r2SCAN+U+rVV10 run on MoCoSeO₆ (P2₁2₁2) finished: mean atomic spin moment of cobalt including its induced spin density = 3 Bohr magnetons
r2SCAN+U run on MnMgF₆ (R-3) finished: mean atomic spin moment of manganese including its induced spin density = 3 Bohr magnetons
r2SCAN+rVV10 run on TaRb₂Cl₆ (I4/mmm) finished: mean atomic spin moment of tantalum including its induced spin density = 1 Bohr magnetons
r2SCAN+U run on Y2MgVO6 (R-3) finished: mean atomic spin moment of vanadium including its induced spin density = 1 Bohr magnetons
DFT (r2SCAN) run on rutile RhO₂ finished: mean atomic spin moment of rhodium including its induced spin density = 0.70 Bohr magnetons
DFT (r2SCAN) run on Y2Sc2Sn2N (I4/mmm) finished: mean atomic spin moment of yttrium including its induced spin density = 0.22 Bohr magnetons, mean atomic spin moment of scandium including its induced spin density = 0.25 Bohr magnetons
r2SCAN+U run on Li2NiTiO4 (P2/m) finished: mean atomic spin moment of nickel including its induced spin density = 2 Bohr magnetons
DFT (r2SCAN) run on Tc₂NaCs₃O₈ (C2/m) finished: mean atomic spin moment of technetium including its induced spin density = 1 Bohr magnetons
DFT (r2SCAN) run on PdCoV₂ (P4/mmm) (remark: With all its spins parallel, the crystal lies 16 meV per spin above this order in r2SCAN, which is far less than in the model. So its spins don't follow the model, and none of these values can be relied on) finished: mean atomic spin moment of vanadium including its induced spin density = 0.80 Bohr magnetons, mean atomic spin moment of cobalt including its induced spin density = 1.21 Bohr magnetons
DFT (r2SCAN) run on IrMn₃ (P6₃/mmc) finished: mean atomic spin moment of manganese including its induced spin density = 3.91 Bohr magnetons
r2SCAN+U run on CrZnP₂O₇ (P-1) finished: mean atomic spin moment of chromium including its induced spin density = 4 Bohr magnetons
DFT (r2SCAN) run on La2NiOsO6 (R-3) finished: mean atomic spin moment of nickel including its induced spin density = 1.82 Bohr magnetons, mean atomic spin moment of osmium including its induced spin density = 1.81 Bohr magnetons
r2SCAN+U run on NiRbCl₃ (P6₃/mmc) finished: mean atomic spin moment of nickel including its induced spin density = 2 Bohr magnetons
DFT (r2SCAN) run on AgSrF₄ (C2/m) finished: mean atomic spin moment of silver including its induced spin density = 1 Bohr magnetons
DFT (r2SCAN) run on CrAl₂S₄ (P-1) finished: mean atomic spin moment of chromium including its induced spin density = 3.95 Bohr magnetons
r2SCAN+U run on CoSiB₂O₆ (R-3) finished: mean atomic spin moment of cobalt including its induced spin density = 3 Bohr magnetons
DFT (r2SCAN) run on FeSb₂ (Pnnm) finished: mean atomic spin moment of iron including its induced spin density = 1.52 Bohr magnetons
DFT (r2SCAN) run on Sr2CuO3 (Immm) finished: mean atomic spin moment of copper including its induced spin density = 0.55 Bohr magnetons
DFT (r2SCAN) run on Nb6VSn (Pm-3) finished: mean atomic spin moment of vanadium including its induced spin density = 0.68 Bohr magnetons